Simulation summary

Task: estimate the r²SCAN with HSE06 band edges result for Li on the Zn site (LiZn) in tetragonal Mg<sub>2</sub>CdZnS<sub>4</sub> (magnesium cadmium zinc sulfide) (space group I-42m) (in the growth that favours it most).
Answer: formation energy with the Fermi level at midgap 0.30 eV

Task: estimate the r²SCAN+rVV10 with HSE06 band edges result for interstitial Sr in SrCuSb (space group P63/mmc) (in the growth that favours it most) (remark: further charges may be stable).
Answer: formation energy with the Fermi level at midgap 5.06 eV

Q: What does r²SCAN+rVV10 with HSE06 band edges give for interstitial Se (Se<sub>i</sub>) in monoclinic Ba<sub>2</sub>SiSe<sub>4</sub> (space group P2<sub>1</sub>/m) (in the growth that favours it most)?
A: The formation energy with the Fermi level at midgap is 1.07 eV.

Q: What does r²SCAN with HSE06 band edges give for Zn on the Mg site (ZnMg) in alpha-MgSO<sub>4</sub> (in the growth that favours it most)?
A: The formation energy with the Fermi level at midgap is 0.07 eV.

Task: estimate the r²SCAN with HSE06 band edges result for interstitial O (O<sub>i</sub>) in delafossite AgAlO<sub>2</sub> (space group R-3m) (in equilibrium with the phases into which the crystal would decompose) (remark: further charges may be stable).
Answer: formation energy with the Fermi level at midgap 3.60 eV

Task: estimate the r²SCAN+rVV10 with HSE06 band edges result for F on O's site in AgVO3·H2O (space group Pnma) (site 4c at 0.45 0.25 0.84, in the growth that favours it most) (remark: further charges may be stable).
Answer: formation energy with the Fermi level at midgap 0.41 eV

Q: What does r²SCAN+rVV10 with HSE06 band edges give for O vacancy in WO2Cl2 (space group Pmc21) (site 2a at 0 0.01 0.23, in equilibrium with the phases into which the crystal would decompose) (remark: further charges may be stable)?
A: The formation energy with the Fermi level at midgap is -0.22 eV.

Q: What does r²SCAN with HSE06 band edges give for a missing Mg atom (VMg) in rhombohedral Ba<sub>2</sub>MgC<sub>6</sub>O<sub>6</sub>N<sub>6</sub> (space group R-3) (in equilibrium with the phases into which the crystal would decompose) (remark: further charges may be stable)?
A: The formation energy with the Fermi level at midgap is 3.14 eV.

Task: estimate the r²SCAN with HSE06 band edges result for N on the O site (NO) in tetragonal Er<sub>2</sub>Ge<sub>2</sub>O<sub>7</sub> (site 8b at 0.06 0.66 0.18, in the growth that favours it most).
Answer: formation energy with the Fermi level at midgap 3.00 eV

Q: What does r²SCAN with HSE06 band edges give for K on Ba's site in Ba2ZnN2 (space group I4/mmm) (in the growth that favours it most) (remark: further charges may be stable)?
A: The formation energy with the Fermi level at midgap is 1.58 eV.

Task: estimate the r²SCAN+rVV10 with HSE06 band edges result for Se on the Br site (SeBr) in monoclinic RbTi<sub>2</sub>Br<sub>9</sub> (rubidium titanium bromide) (space group P2/c) (site 2f at 0.5 0.46 0.25, in equilibrium with the phases into which the crystal would decompose).
Answer: formation energy with the Fermi level at midgap 1.25 eV

Q: What does r²SCAN+rVV10 with HSE06 band edges give for a missing C atom (VC) in triclinic C<sub>6</sub>H<sub>6</sub>N<sub>4</sub>O<sub>3</sub>Pb (space group P-1) (site 2i at 0.16 0.91 0.64, in equilibrium with the phases into which the crystal would decompose) (remark: Its formation energy is below zero at every Fermi level, so either the crystal takes up this defect in bulk, or a competing phase that would limit it isn't listed)?
A: The formation energy with the Fermi level at midgap is -0.25 eV.

Q: What does r²SCAN+rVV10 with HSE06 band edges give for interstitial Cd (Cd<sub>i</sub>) in monoclinic HgCd<sub>2</sub>Se<sub>3</sub> (mercury cadmium selenide) (space group Cc) (in the growth that favours it most) (remark: further charges may be stable)?
A: The formation energy with the Fermi level at midgap is 0.70 eV.

Task: estimate the r²SCAN+rVV10 with HSE06 band edges result for N on the O site (NO) in rhombohedral Sn<sub>2</sub>O<sub>3</sub> (tin oxide) (space group R-3) (in the growth that favours it most).
Answer: formation energy with the Fermi level at midgap 1.43 eV

Q: What does r²SCAN+rVV10 with HSE06 band edges give for a Rb antisite on the Cs site (RbCs) in monoclinic Cs<sub>2</sub>RbGe<sub>2</sub>Br<sub>7</sub> (space group C2/m) (in equilibrium with the phases into which the crystal would decompose)?
A: The formation energy with the Fermi level at midgap is 0.12 eV.

Task: estimate the r²SCAN+rVV10 with HSE06 band edges result for H at an interstitial site (H<sub>i</sub>) in tetragonal AgCuCdSiTe<sub>4</sub> (space group I-4) (in the growth that favours it most).
Answer: formation energy with the Fermi level at midgap 1.57 eV

Task: estimate the r²SCAN with HSE06 band edges result for Br on the Se site (BrSe) in orthorhombic Ta<sub>2</sub>Pd<sub>3</sub>Se<sub>8</sub> (tantalum palladium selenide) (space group Pbam) (site 4h at 0.07 0.38 0.5, in the growth that favours it most).
Answer: formation energy with the Fermi level at midgap 0.50 eV

Q: What does r²SCAN with HSE06 band edges give for B on Al's site in BaAl2O(BO3)2 (space group R32) (in the growth that favours it most) (remark: further charges may be stable)?
A: The formation energy with the Fermi level at midgap is 1.09 eV.

Q: What does r²SCAN with HSE06 band edges give for a missing O atom (VO) in triclinic CaGeO<sub>3</sub> (space group P-1) (site 2i at 0.36 0.88 0.62, in the growth that favours it most) (remark: further charges may be stable)?
A: The formation energy with the Fermi level at midgap is 0.56 eV.

Q: What does r²SCAN with HSE06 band edges give for Zn vacancy in YZnAsO (space group P4/nmm) (in the growth that favours it most) (remark: further charges may be stable)?
A: The formation energy with the Fermi level at midgap is -0.32 eV.

Q: What does r²SCAN with HSE06 band edges give for P on the As site (PAs) in triclinic PtSi<sub>3</sub>As<sub>2</sub> (space group P1) (site 1a at 0.94 0.56 0.59, in the growth that favours it most)?
A: The formation energy with the Fermi level at midgap is -0.02 eV.

Task: estimate the r²SCAN with HSE06 band edges result for S on Zn's site in 6H-ZnS (space group P63mc) (site 2a at 0 0 0, in the growth that favours it most).
Answer: formation energy with the Fermi level at midgap 2.35 eV

Task: estimate the r²SCAN with HSE06 band edges result for F on the O site (FO) in orthorhombic K<sub>2</sub>TiO<sub>3</sub> (potassium titanium oxide) (space group Cmcm) (site 8e at 0.37 0 0, in the growth that favours it most).
Answer: formation energy with the Fermi level at midgap -0.44 eV

Q: What does r²SCAN+rVV10 with HSE06 band edges give for interstitial Te (Te<sub>i</sub>) in monoclinic Mg<sub>2</sub>HgTe<sub>3</sub> (magnesium mercury telluride) (space group Cc) (in the growth that favours it most) (remark: further charges may be stable)?
A: The formation energy with the Fermi level at midgap is 1.61 eV.